{"formula": "C10H8CaF4O6", "sg": "#15", "xc": "r2SCAN+rVV10", "mean electron mass [m_e]": 3.50}